Within DFT (r2SCAN), SrCu5In (I-4m2, #119) is found to have an imaginary dielectric function ε_2 (interband only) at 0.5 eV of 113, an imaginary dielectric function ε_2 (interband only) at 0.75 eV of 57, an imaginary dielectric function ε_2 (interband only) at 1 eV of 34, an imaginary dielectric function ε_2 (interband only) at 1.25 eV of 29, an imaginary dielectric function ε_2 (interband only) at 1.5 eV of 28 and an imaginary dielectric function ε_2 (interband only) at 2 eV of 9.8.
Within PBEsol+U, BaAg2O2 (I41/amd, #141) is found to have a theoretical electronic band gap of 1.88 eV.
Zn2Sn2SbP3 (C2) was studied in r²SCAN+rVV10 and r²SCAN, where its single-crystal elastic constant C46 equals 0.1 GPa.
Within DFT (r2SCAN), Sr2Cu3AuAs4 (P-4m2) is found to have a number of electrons in occupied 3d states per Cu atom of 9.7, a mean energy of the filled copper 3d states measured from the Fermi level of -3.12 eV, a number of electrons in occupied 5d states per Au atom of 9.7, a mean energy of the filled gold 5d states measured from the Fermi level of -4.89 eV, a number of electrons in occupied 4s states per As atom of 1.8 and a mean energy of the filled arsenic 4s states measured from the Fermi level of -11.16 eV.
CmSb5O12 (R-3m, #166) was studied in DFT (r2SCAN), where its depth of the opposite-spin VBM below the overall VBM equals 0.10 eV and its opposite-spin conduction band edge above the CBM equals 0.02 eV.
Within r²SCAN50, ScSbF6 (C2/m, #12) is found to have a theoretical min. direct gap of 8.793 eV.
Within r²SCAN+rVV10 with HSE06 band edges, nitrogen on the oxygen site in Sn2(SO4)3 (P-1, #2) (site 2i at 0.31 0.77 0.03) is found to have an ε(+1/0) − E_v of 0.63 eV, an E_c − ε(+1/0) of 3.99 eV, an ε(0/-1) − E_v of 1.33 eV and an E_c − ε(0/-1) of 3.29 eV.
Within r²SCAN+rVV10, Ta3SeBr6Cl (P3m1) is found to have a theoretical direct band gap with SOC of 0.96 eV.